Simulation summary

TlCdICl2 [Imma]
functional: r²SCAN+rVV10
unit-cell volume (Z = 4): 608.4 Å³

Ni$_3$P (trinickel phosphide) [I$\bar{4}$, tetragonal]
functional: MS2
unit-cell volume: 337.3 Å³
number of atoms in the cell: 32

Zr8CN7 [Fm-3m]
functional: GGA-PBE
unit-cell volume (64 atoms): 784.7 Å³

RbCdSbBr5Cl [P1, #1]
functional: GGA-PBEsol
unit-cell volume (9 atoms): 326.3 Å³
volume per atom: 36.25 Å³

Li2AgSb [F-43m]
functional: r²SCAN+rVV10
unit-cell volume: 285.3 Å³
number of atoms in the cell: 16

LaCuSbO [P4/nmm, tetragonal]
functional: revPBE
unit-cell volume: 171.6 Å³
number of formula units Z: 2
volume per atom: 21.46 Å³

Tl$_3$BiS$_4$ [I4/mmm, tetragonal]
functional: GGA-PBEsol
unit-cell volume (16 atoms): 391.8 Å³

Rb$_2$HfI$_6$ [R$\bar{3}$, rhombohedral]
functional: HSE06+D3
unit-cell volume (hexagonal axes, Z = 3): 1193 Å³